{"formula": "orthorhombic Cd2HgZnSe4", "sg": "Pmm2", "xc": "DFT (r2SCAN)", "hole effective mass (harmonic mean over directions) [mₑ]": 0.188}
{"formula": "triclinic C13H11Cl2N", "sg": "P-1", "xc": "hybrid DFT (HSE06)", "computed smallest valence-to-conduction band separation at the same k-point [eV]": 3.86, "computed energy gap including spin-orbit interaction [eV]": 3.83}
{"formula": "ZnRh2Se4", "sg": "Fd-3m", "case": "Mn on Rh's site", "xc": "r²SCAN with HSE06 band edges", "number of singly occupied orbitals in the +1 charge state": 3, "number of singly occupied orbitals in the 0 charge state": 4, "number of singly occupied orbitals in the -1 charge state": 5}
{"formula": "trigonal bismuth telluroiodide", "sg": "P3m1", "case": "electron carriers", "xc": "HSE06 with spin–orbit coupling", "thermopower S with 1e+18 carriers/cm³ at 600 K [μV/K]": -353, "thermopower S with 1e+19 carriers/cm³ at 600 K [μV/K]": -235, "thermopower S with 1e+20 carriers/cm³ at 600 K [μV/K]": -97}
{"formula": "monoclinic HfO2", "sg": "P21/c", "case": "C on O's site next to interstitial Cu", "xc": "hybrid DFT (HSE06)", "remark": "the host may rearrange around C_O–Cu_i(-3); a level of C_O–Cu_i may be missing", "metastable (2-/3-) CTL above the VBM [eV]": 5.09, "metastable (2-/3-) CTL below the CBM [eV]": 0.59}
{"formula": "orthorhombic CaNi2O4", "sg": "Cmcm", "xc": "hybrid DFT (HSE06)", "computed single-spin-channel band gap [eV]": 2.83}
{"formula": "In2Ga2As3Sb", "sg": "P3m1", "xc": "DFT-PBEsol", "min. optical phonon freq. at Γ (imag. as negative) [cm^-1]": 27.55}
{"formula": "C8H10N8O2", "sg": "P21/c", "xc": "r²SCAN+rVV10", "me* (DOS) [mₑ]": 7.4, "NC (300 K) [cm⁻³]": 5.1e+20, "energy separation to the next conduction band [eV]": 0.00, "hole mass [mₑ]": 3.9, "effective hole mass for density of states calculations [mₑ]": 3.4, "VB effective density of states at 300 K [cm⁻³]": 1.5e+20}
{"formula": "triclinic GaTiF6", "sg": "P-1", "xc": "r²SCAN+U shifted to the HSE06 gap", "energy at which direct absorption first reaches 1 per micrometre [eV]": 5.07, "computed absorption threshold measured from the band-gap energy [eV]": 1.82, "energy at which direct absorption first reaches 10 per micrometre [eV]": 7.83, "coefficient of direct absorption for 589 nm light [per μm]": 0.00, "ideal solar cell efficiency for a 0.5 μm thick absorber with direct absorption only [%]": 0.6}
{"formula": "monoclinic cesium titanium trichloride", "sg": "C2/m", "xc": "r²SCAN+U+rVV10 shifted to the HSE06 gap", "long-wavelength limit of the optical refractive index n∞": 1.79, "optical dielectric constant": 3.20, "n at 589 nm": 1.84, "double refraction at long wavelengths": 0.107, "birefringence Δn at 589 nm": 0.165, "energy at which direct absorption first reaches 1 per micrometre [eV]": 2.87}
{"formula": "tetragonal TaVMn2Ir2Al2", "sg": "P-4m2", "xc": "DFT (r2SCAN)", "σ_abs/V for a small spherical nanoparticle in water at λ = 400–700 nm [μm²/μm³]": 5.7, "σ_abs/V for a small spherical nanoparticle in water at λ = 700–1350 nm [μm²/μm³]": 0.89}
{"formula": "monoclinic WNi3Rh", "sg": "P2_1/m", "xc": "DFT (r2SCAN)", "B0 [GPa]": 268}
{"formula": "Ru2CuAl6", "sg": "C2/c", "case": "-0.5% uniaxial strain along [010]", "xc": "PET-OMat-S (machine-learned potential)", "average volume per atom [Å^3/atom]": 16.7}
{"formula": "KTaO3/BaTiO3 heterostructure, pseudomorphic on BaTiO3(001)", "xc": "a dielectric-dependent hybrid with spin–orbit coupling", "remark": "this method failed a lab check: barrier for electrons", "Ec(BaTiO3) - Ec(KTaO3) [eV]": -0.168}
{"formula": "β-mercury sulfide", "case": "praseodymium atom occupying a mercury lattice site (Pr_Hg), in the growth that favours it most", "xc": "r²SCAN+rVV10 with HSE06 band edges", "E_f(q = +1, EF = E_VBM) [eV]": 0.41, "E_f(q = 0, EF = E_VBM) [eV]": 0.80}
{"formula": "orthorhombic Mg3Ni6Si5", "sg": "Pmmn", "xc": "DFT (r2SCAN)", "Ni–Si nearest-neighbor distance [Å]": 2.28, "Mg–Ni nearest-neighbor distance [Å]": 2.61}
{"formula": "Zr3O2", "sg": "R-3c", "case": "(0001) surface", "xc": "DFT (r2SCAN)", "E_vac − EF [eV]": 4.10}
{"formula": "monoclinic Sr2Cu2ZrSe5", "sg": "C2/m", "xc": "DFT (r2SCAN)", "lattice parameter a [Å]": 13.59, "unit-cell edge length b [Å]": 4.042, "unit-cell parameter c [Å]": 9.513, "theoretical density [g/cm^3]": 5.582, "mean NN distance [Å]": 2.570, "angle β between the conventional lattice vectors a and c [degrees]": 116.1}
{"formula": "tetragonal Mg4RuCu3", "sg": "P4/mmm", "xc": "DFT-PBEsol", "average volume per atom [Å^3/atom]": 14.9}
{"formula": "rhombohedral Y8GaTe4Se3", "sg": "R-3m", "xc": "r²SCAN+rVV10", "imaginary part of the interband dielectric function at 3 eV": 4.6, "imaginary part of the interband dielectric function at 5 eV": 8.2}
{"formula": "C6H20CuN10", "sg": "P-1", "xc": "r²SCAN+rVV10", "Bader volume averaged over Cu sites [Å^3]": 10.4, "Bader volume averaged over C sites [Å^3]": 8.0, "Bader volume averaged over N sites [Å^3]": 13.3, "Bader volume averaged over H sites [Å^3]": 5.1}
{"formula": "Na2CuVO4", "sg": "Pmn21", "xc": "hybrid DFT (HSE06)", "frequency of the highest optical mode at Γ calculated with the HSE06 hybrid functional, neglecting LO–TO splitting [cm^-1]": 866, "IR intensity of the strongest mode (HSE06) [km/mol per formula unit]": 1491, "total IR intensity per unit volume (HSE06) [km/mol per Å³]": 37.39, "HSE06-calculated ratio of the strongest infrared line's strength to the summed strength of all lines [%]": 37, "HSE06 frequency of the most intense IR mode [cm^-1]": 747}
{"formula": "2H-molybdenum diselenide", "sg": "P6_3/mmc", "case": "vanadium atom occupying a molybdenum lattice site, 25% V", "xc": "HSE06+D3(BJ)", "computed HOMO-LUMO energy gap ΔEHL [eV]": 0.376, "net spin magnetisation per cell [μ_B]": 0.998, "highest spin magnetic moment among all atomic sites [μ_B]": 1.204}
{"formula": "monoclinic Ba3Sn2MoO9", "sg": "C2/m", "xc": "r²SCAN+U", "average volume per atom [Å^3/atom]": 14.0}